DFT results

With DFT (PBEsol), we obtain for CsAlH₂ (space group No. 63) a lowest zone-center optical phonon frequency (negative if imaginary) of 52.94 cm⁻¹.
Calculations on ZnRuTeO6 (space group P42nm) (at 600 K) with r2SCAN meta-GGA yield a phonon frequency below which 50% of the heat is carried for a grain size of 100 nm of 99 cm⁻¹ and a phonon frequency below which 90% of the heat is carried for a grain size of 100 nm of 222 cm⁻¹.
Calculations on BaSr₂SnN (space group No. 10) with DFT (PBEsol) yield an a of 5.240 Å, a b lattice parameter of 5.242 Å and a cell length c of 5.282 Å.
With r2SCAN meta-GGA, we obtain for CaZn₂Sn₂ (space group No. 11) a CIE 1976 lightness of 80, an a* (CIELAB colour) of -1, a color parameter b* of -5 and a metric chroma C*ab of 5.
With r2SCAN meta-GGA, we obtain for NiCu₃Au₂ (space group No. 65) a Ni 3d electron count per atom (filled states) of 9.0, a normalized first moment of the occupied Ni 3d projected density of states about EF of -1.21 eV, a Cu 3d electron count per atom (filled states) of 9.8, a normalized first moment of the occupied Cu 3d projected density of states about EF of -2.57 eV, an Au 5d electron count per atom (filled states) of 9.7 and a normalized first moment of the occupied Au 5d projected density of states about EF of -4.96 eV.
With HSE06 hybrid DFT, we obtain for ScTaO₄ (scandium orthotantalate) (space group No. 4) a calculated smallest direct gap of 4.703 eV.
With r2SCAN meta-GGA, we obtain for CaCu₂O₂ (space group No. 141) an electron Fröhlich coupling constant of 1.22, an electron polaron stabilization energy of 42 meV, an electron polaron mass of 0.32 mₑ, an αh of 2.67 and a h⁺ polaron binding energy of 94 meV.
Calculations on Ba2SnSbP (space group P21/m) with r²SCAN+rVV10 yield an average volume per atom of 37.3 A^3/atom.
With PET-OMAD-S (machine-learned potential), we obtain for Ru₃Cu (space group No. 47) a lowest zone-center optical phonon frequency (negative if imaginary) of 136.3 cm⁻¹.
With r²SCAN + SOC, we obtain for CrPt₅Sb (space group No. 123) an anisotropy constant K of 12.0 MJ/m³, a MCA energy of 8.8 meV per magnetic atom, an anisotropy field of 90 T, a hardness parameter κ of 11.59, a BH_max limit of 22 kJ/m³ and a spin contribution to the magnetization of 0.33 T.
Calculations on recoil-free γ-ray resonance absorption by gadolinium-155 in Gd₂Ge₂O₇ (gadolinium digermanate) (space group No. 1) with r2SCAN meta-GGA yield an average Mössbauer isomer shift (IS) referenced to a source in a matrix of SmPd₃ of 0.56 mm/s.
Calculations on Y₃TaB₇ (space group No. 63) with r2SCAN meta-GGA yield a small-sphere absorption in water over the 400–700 nm range of 15 μm²/μm³ and a small-sphere absorption in water over the 700–1350 nm range of 7.6 μm²/μm³.
Calculations on BaPuN₂ (space group No. 194) with r2SCAN meta-GGA yield an average volume per atom of 17.8 A^3/atom.
With r2SCAN meta-GGA, we obtain for InAu₂Sb (space group No. 166) (+0.8% uniaxial deformation along [11̄00]) an average volume per atom of 22.9 A^3/atom.
Calculations on Ta₄Nb₅ (space group No. 139) with WC (remark: doubtful: it includes the strain energy of another functional's geometry) yield a formation energy of 0.00 eV per atom.
Calculations on Rb₆O₂BrCl (space group No. 65) with r²SCAN+rVV10 shifted to the HSE06 gap yield a calculated onset energy in excess of the band gap Eg of 0.08 eV, a direct-transition absorption onset at α = 10 × 10⁴ cm⁻¹ of 4.74 eV, a 589 nm absorption coefficient due to k-conserving transitions of 2.0 per μm and a η_max of an ideal 0.5 μm thick solar cell (direct transitions only) of 21.3 %.